According to r2SCAN, orthorhombic BaPd2Ge2 in Cmcm has an E_f of -0.72 eV atom⁻¹.